GaAlO₃ [R3̄, #148], temperature: 300, doping: 20
functional: scattering in proportion to the density of states in r2SCAN
Seebeck coefficient at 300 K and an electron concentration of 10²⁰ cm⁻³ with a scattering rate proportional to the density of states: -29 μV K⁻¹
thermopower at p = 10²⁰ cm⁻³ and T = 300 K with a scattering rate proportional to the density of states: 282 μV K⁻¹